formula & space group & method & result \\
\hline
Hf3V3C5N & P4/mmm & MACE-MPA-0 (machine-learned potential) & unit-cell volume 130.5 Å³; number of atoms in the cell 12 \\
orthorhombic intermetallic SrZn2Al5 & No. 71 & PET-OMAD-S (machine-learned potential) & cell volume (Z = 2) 302.0 Å³ \\
monoclinic ZrTa6C3S6 & No. 12 & r2SCAN & volume of the unit cell (32 atoms) 511.7 Å³ \\
monoclinic hafnium zirconium tungsten carbide Hf2ZrWC4 & No. 12 & PBE & unit-cell volume (16 atoms) 192.0 Å³ \\
monoclinic titanium niobium oxide Ti5NbO12 & No. 12 & r²SCAN+U & cell volume V (Z = 2) 385.9 Å³ \\
Cs2PuCl6 & P-3m1 & r2SCAN & volume of the conventional unit cell (Z = 1) 298.2 Å³ \\
rhombohedral indium chromium molybdenum oxide InCrMo2O6 & No. 146 & r²SCAN+U & volume of the conventional unit cell (hexagonal axes, 30 atoms) 348.9 Å³ \\
tetragonal intermetallic MgV2Rh3 & No. 123 & HISS & cell volume (6 atoms) 83.37 Å³ \\
rhombohedral Al3BP4 & No. 160 & PET-MAD-S 1.6 (machine-learned potential) & unit-cell volume (hexagonal axes) 440.4 Å³; number of atoms in the cell 24; volume per atom 18.35 Å³ \\
triclinic K3Y3AgMg3CdAlSe5S7 & No. 1 & r²SCAN+rVV10 & unit cell volume 610.8 Å³; number of formula units Z 1 \\
monoclinic ordered CdSnAs0.5Sb1.5 & No. 5 & r2SCAN & volume of the conventional unit cell (16 atoms) 531.7 Å³; volume per atom 33.23 Å³ \\
monoclinic Ca4TeSBr2 & No. 10 & HSE06 & conventional cell volume (Z = 1) 221.7 Å³ \\
matlockite PbFCl & P4/nmm & LDA & cell volume (Z = 2) 114.0 Å³; volume per atom 19.00 Å³ \\
tetragonal copper mercury lead selenide Cu2HgPbSe4 & No. 121 & HSE06 & cell volume 409.6 Å³; number of atoms in the cell 16 \\
tetragonal intermetallic Re2Al & No. 139 & r²SCAN0 & unit cell volume 83.70 Å³; number of atoms in the cell 6 \\
trigonal cesium hafnium fluoride Cs2HfF6 & No. 164 & PBEsol & unit cell volume (9 atoms) 174.1 Å³ \\